Calculations on MoGeO2 in C2/m with PBEsol+DMFT yield a Sommerfeld constant of 3.692 mJ/(mol K²).
Calculations on orthorhombic La$_3$Ag$_5$ in No. 43 with r²SCAN yield an E_above_hull of 56 meV/atom, an atomisation energy per atom of 3.50 eV/atom, a DOS at E$_F$ of 0.74 per eV per atom, a γ$_{band}$ of 13.84 mJ/(mol K²) and a ρ of 7.71 g/cm3.
With r²SCAN, we obtain for tetragonal HoVO$_4$ in No. 88 a vibrational entropy at 50 K of 6.6 J/(mol K), a vibrational entropy at 100 K of 27.6 J/(mol K), a vibrational entropy at 200 K of 73.8 J/(mol K), a vibrational entropy at 298 K of 114.0 J/(mol K), a vibrational entropy at 600 K of 201.0 J/(mol K) and a vibrational entropy at 1000 K of 273.0 J/(mol K).
Calculations on tetragonal RhCo$_3$Ni$_2$Ga$_6$ in No. 139 (biaxial ε$_∥$ = +1.5%, (110) plane) with PBEsol+DMFT yield a Sommerfeld constant of 30.66 mJ/(mol K²).
Calculations on orthorhombic Fe$_2$Pt in No. 71 with r²SCAN yield an E_above_hull of 32 meV/atom, an atomisation energy per atom of 5.22 eV/atom, a DOS at E$_F$ of 0.55 per eV per atom, a γ$_{band}$ of 3.93 mJ/(mol K²), a ρ of 12.71 g/cm3 and an E$_{form}$ (SOC) of -0.212 eV/atom.
Calculations on tetragonal ZnIn$_2$Se$_4$ in No. 111 with r²SCAN+rVV10 yield a heat capacity at constant volume (50 K) of 67.9 J/(mol K), a heat capacity at constant volume (100 K) of 122.5 J/(mol K), a heat capacity at constant volume (200 K) of 158.2 J/(mol K), a heat capacity at constant volume (298 K) of 166.6 J/(mol K), a heat capacity at constant volume (600 K) of 172.9 J/(mol K) and a heat capacity at constant volume (1000 K) of 173.6 J/(mol K).
Calculations on monoclinic Sc$_6$Ag$_3$Zn in No. 11 with r²SCAN yield an E_above_hull of 51 meV/atom, an atomisation energy per atom of 3.63 eV/atom, a DOS at E$_F$ of 0.79 per eV per atom, a γ$_{band}$ of 18.6 mJ/(mol K²) and a ρ of 5.34 g/cm3.
With PBEsol+DMFT, we obtain for NbIrAgAl in F-43m a Sommerfeld constant of 1.320 mJ/(mol K²).
Calculations on tetragonal Mg$_2$HfZr$_2$ in No. 139 with r²SCAN yield an E_above_hull of 0.0 meV/atom, an atomisation energy per atom of 4.26 eV/atom, a DOS at E$_F$ of 0.69 per eV per atom, a γ$_{band}$ of 8.20 mJ/(mol K²), a ρ of 5.99 g/cm3 and an E$_{form}$ (SOC) of -0.025 eV/atom.
Calculations on Pr$_2$Ir$_2$O$_7$ pyrochlore with r²SCAN yield an E_above_hull of 13 meV/atom, a DOS at E$_F$ of 0.36 per eV per atom, a γ$_{band}$ of 9.2 mJ/(mol K²), a ρ of 9.07 g/cm3 and a M$_{tot}$ (excl. 4f) of 0.00 μB per formula unit.
With PET-MAD, harmonic, at constant volume, on a structure that the potential relaxed and DFT didn't, we obtain for AlO(NO3) in Pca21 a constant-volume heat capacity C$_V$ at 298 K (MLIP, harmonic approximation) of 90.6 J/(mol K).
Calculations on trigonal ordered Sr$_{0.75}$Ca$_{0.25}$Al$_2$ in No. 156 with r²SCAN yield an E_above_hull of 38 meV/atom, an atomisation energy per atom of 3.29 eV/atom, a DOS at E$_F$ of 0.48 per eV per atom, a γ$_{band}$ of 3.36 mJ/(mol K²) and a ρ of 3.11 g/cm3.
Calculations on monoclinic BaY$_2$Si$_3$O$_{10}$ in No. 11 with r²SCAN yield a heat capacity at constant volume (50 K) of 48 J/(mol K), a heat capacity at constant volume (100 K) of 117 J/(mol K), a heat capacity at constant volume (200 K) of 216 J/(mol K), a heat capacity at constant volume (298 K) of 275 J/(mol K), a heat capacity at constant volume (600 K) of 354 J/(mol K) and a heat capacity at constant volume (1000 K) of 381 J/(mol K).
With r²SCAN, we obtain for orthorhombic Y$_2$Ni$_4$Zn$_5$ in No. 69 an E_above_hull of 66 meV/atom, an atomisation energy per atom of 3.45 eV/atom, a DOS at E$_F$ of 0.51 per eV per atom, a γ$_{band}$ of 13.3 mJ/(mol K²) and a ρ of 7.12 g/cm3.
With PBEsol+DMFT, we obtain for tetragonal ScTi$_2$Fe$_3$ in No. 123 a Sommerfeld constant of 15.552 mJ/(mol K²).
Calculations on SrPbLa2Ni2Ru2O12 in R3 (temperature: 300) with self-consistent phonons (a learned potential corrected by r²SCAN, on DFT's structure as the potential relaxed it when warm) yield a F$_{vib}$(300 K, SCPH, r2SCAN-corrected MLIP) of 22.1 meV/atom, a SCPH vibrational entropy S$_{vib}$ at 300 K (r2SCAN-corrected potential) of 464 J/(mol K), a minimum T with no imaginary phonon modes (SCPH + r²SCAN-corrected MLIP) of 0.0 K and a lattice anharmonicity σ at 300 K (SCPH with an r²SCAN-corrected force field, zero-point effects omitted) of 0.22.